Simulation summary

When AgGa3As2S2 (P-4m2) is calculated with GGA-PBEsol (remark: without LO-TO splitting), the highest Γ-point phonon frequency is 330 cm^-1.

We ran r²SCAN on the Mg-Ir-In compound Mg$_{4}$IrIn$_{3}$ (P4/mmm) and found that its cell volume per atom is 20.6 Å^3/atom.

We ran r²SCAN on the Ni-Ir-Sn compound Ni$_{2}$IrSn (P4/mmm) and found that its DOS(E$_{F}$) is 0.57 per eV per atom.

We ran r²SCAN on the Sm-Dy-Ga compound Sm$_{2}$Dy$_{3}$Ga$_{4}$ (P2$_{1}$/c) (remark: 4f moments left out) and found that its net spin moment is 0.00 μ_B/atom.